Computed values

ZrMoP (space group P6̄2m, no. 189)
functional: r2SCAN
mean linear thermal expansion (1000 K): 7.7 ppm/K
mean linear thermal expansion (1300 K): 7.7 ppm/K

YMg₃Ag₂ (space group P6/mmm, no. 191)
functional: r2SCAN
energy of formation: -0.18 eV per atom

LiGeBiTe3 (space group P3m1)
functional: MS2
energy of formation: -0.36 eV per atom

Mo₃Ga on top of 3C-SiC (100)
functional: r2SCAN with HSE06 band edges
remark: this method failed its lab check
electron barrier: 0.56 eV
hole barrier: 1.66 eV